{"formula": "V₃Co", "sg": "Pm3̄n, No. 223", "case": "under uniaxial strain of -3% in the [001] direction, other dimensions fixed", "xc": "PET-OMAD-S (machine-learned potential)", "energy relative to the unstrained cell [meV/atom]": 13.27, "uniaxial stress, positive in tension [GPa]": -12.23}
{"formula": "La₂AuO₄", "sg": "I4/mmm, No. 139", "xc": "r2SCAN", "colour CIELAB (L*)": 36, "colour CIELAB (a*)": 32, "colour CIELAB (b*)": -9, "colour CIELAB (C*)": 33}
{"formula": "Ba₂Pd₄CuSb₃", "sg": "P4̄m2, No. 115", "xc": "r2SCAN", "wavelength (dip in reflectance) [nm]": 450, "reflectance (dip in reflectance) [%]": 32}
{"formula": "ScInSnF₆", "sg": "P3m1, No. 156", "case": "holes", "xc": "r2SCAN + spin-orbit coupling", "remark": "The holes are so heavy that they may hop rather than move in bands, which the calculation assumes", "Seebeck coefficient at 600 K (doping 1e+18 per cm³) [μV/K]": 793, "Seebeck coefficient at 600 K (doping 1e+19 per cm³) [μV/K]": 595, "Seebeck coefficient at 600 K (doping 1e+20 per cm³) [μV/K]": 396, "Seebeck coefficient at 600 K (doping 1e+21 per cm³) [μV/K]": 196}
{"formula": "Na₂ZrTeS₂", "sg": "C2/m, No. 12", "xc": "r2SCAN", "distance to the next valence band [eV]": 0.50}
{"formula": "ZnO", "sg": "P6₃mc, No. 186", "xc": "r2SCAN", "calculated least direct gap [eV]": 1.16, "experiment": "ZnO (wurtzite, P63mc): band gap 3.37 eV"}
{"formula": "AgTe₅", "sg": "P1̄, No. 2", "case": "without spin polarization", "xc": "r2SCAN+rVV10", "density [g/cm³]": 6.99, "cohesive energy [eV/atom]": 2.59, "states at Fermi level [per eV per atom]": 0.316}
{"formula": "Rh2InAl", "sg": "P4/mmm", "xc": "r2SCAN", "field gradient Vzz (Al) [×10²¹ V/m²]": -0.15, "field gradient's asymmetry (Al)": 0.00, "quadrupole coupling size (Al) [MHz]": 0.528, "highest NQR line (Al) [MHz]": 0.158}